KGdSiS4 (space group P21/m)
functional: PBE+U
unit cell volume: 358.7 Å³
number of atoms in the cell: 14

Ti3Zr2N5 (space group C2/m)
functional: PET-OMat-S (machine-learned potential)
unit cell volume: 214.7 Å³
number of formula units Z: 2

hexagonal Ca₃GaAsO₃ (space group P6₃/mmc)
functional: GGA-PBEsol
unit cell volume (16 atoms): 317.4 Å³

tetragonal HfTi₂As₂ (space group P4/mbm)
functional: r²SCAN
unit cell volume (10 atoms): 168.9 Å³

monoclinic Cu₂CdGeTeSe₃ (space group Cm)
functional: r2SCAN+rVV10
unit cell volume: 385.0 Å³
number of formula units Z: 2
volume per atom: 24.06 Å³

tetragonal VAu (space group P4/mmm)
functional: SevenNet-l3i5 (machine-learned potential)
unit cell volume: 31.59 Å³
number of atoms in the cell: 2

Mg3P2O8 (space group Cmce)
functional: r²SCAN
unit cell volume (52 atoms): 507.8 Å³

hexagonal IrCu₁₅ (space group P6̄m2)
functional: r²SCAN
unit cell volume (16 atoms): 187.2 Å³

NaLa2TlSe3S (space group P1)
functional: GGA-PBEsol
unit cell volume (16 atoms): 463.2 Å³

trigonal tungsten sulfide selenide (space group P3̄m1)
functional: r2SCAN+rVV10
unit cell volume: 116.2 Å³
number of atoms in the cell: 6
volume per atom: 19.36 Å³

cubic Ta₃VPt₄Al₄ (space group P4̄3m)
functional: HSE
unit cell volume: 213.7 Å³
number of formula units Z: 1
volume per atom: 17.81 Å³

B2 InRh
functional: DFT-LDA
unit cell volume (2 atoms): 31.74 Å³